Within r²SCAN+rVV10, an excess electron self-trapped as a small polaron in NbSeCl3 (space group P2/c) (remark: no self-trapped carrier was found) is found to have a self-trapping energy of 0.00 eV.
AgCuMgGeTe4 (space group I-4) (temperature: 900, bands: hse06, carriers: electrons, doping: 19) was studied in strained cells' levels (r²SCAN, without spin-orbit coupling), where its deformation potential Ξ of the conduction band equals 3.0 eV.
Within r2SCAN meta-GGA, Ag2GaBiGeO6 (space group C2) is found to have a directionally averaged hole effective mass (harmonic mean) of 1.780 m0 and a median optical transition energy of 6.459 eV.
Within r²SCAN+D3(BJ), TaPdTe3S (space group P3m1) is found to have a heat of formation of -0.32 eV per atom.
Li5Mn6O12 (space group P1) was studied in r²SCAN+U, where its effective mass of electrons equals 5.70 m0.
a (211)-oriented K2SnTe5 surface (space group I4/mcm) was studied in r2SCAN meta-GGA, where its specific surface energy equals 0.28 J/m2.
LiMnUS4 (space group Imma) was studied in HSE06 hybrid DFT, where its computed minimum direct energy gap equals 1.04 eV.
Within r²SCAN+rVV10, amorphous Si64B18H13C5 (ρ = 2.414 g/cm³) (remark: a learned potential made the glass) is found to have a harmonic phonon specific heat at 500 K of 0.998 kJ/(kg K) and a harmonic phonon specific heat at 600 K of 1.04 kJ/(kg K).